DFT results

According to SevenNet-0 (machine-learned potential), Ba3AlO in Pm-3m, cubic has a formation energy from the elements of -1.11 eV per atom. At the r²SCAN level, YbPuRu2 in R-3m, rhombohedral shows a formation energy from the elements of -0.24 eV per atom. According to r2SCAN+rVV10, Ba(PF6)2 in P1 has a formation energy from the elements of -3.18 eV per atom. According to PBEsol, W2CSi in Imm2, orthorhombic has a formation energy from the elements of 0.21 eV per atom. According to r²SCAN, Pt3Bi2Sb2 in P2_1/c, monoclinic has a formation energy from the elements of -0.33 eV per atom. At the r²SCAN level, YPd5S in P4/mmm, tetragonal shows a formation energy from the elements of -0.62 eV per atom. At the r²SCAN level, ordered Ba0.25Ca0.75O in Pm-3m, cubic shows a formation energy from the elements of -2.92 eV per atom. At the rSCAN level, Ti2Ge in I4/mmm (remark: doubtful: it includes the strain energy of another functional's geometry) shows a formation energy from the elements of -0.52 eV per atom. According to rVV10, Ag2Ga2SSe3 in R3m, rhombohedral has a formation energy from the elements of -0.07 eV per atom. At the PET-MAD-S 1.6 (machine-learned potential) level, AgHg2Ga in R3m, rhombohedral shows a formation energy from the elements of 0.11 eV per atom. At the vdW-DF-cx level, SbSiTe3 in R-3, rhombohedral shows a formation energy from the elements of -0.09 eV per atom. At the r²SCAN level, RuSi3 in Cmce shows a formation energy from the elements of -0.18 eV per atom. According to optB86b-vdW, LiCaAs in Pnma has a formation energy from the elements of -1.13 eV per atom. According to r²SCAN, Pd4Cu3Al in I4/mmm, tetragonal has a formation energy from the elements of -0.42 eV per atom. At the r2SCAN+rVV10 level, La4Se7S in P1 shows a formation energy from the elements of -2.06 eV per atom. At the PBEsol level, BaZnGe in P-6m2 shows a formation energy from the elements of -0.51 eV per atom.